2H-NbTe2
functional: r2SCAN+rVV10
unit cell volume (6 atoms): 164.7 Å³

TiVN2 (P4/mmm)
functional: DFT (r2SCAN)
unit cell volume (Z = 1): 37.12 Å³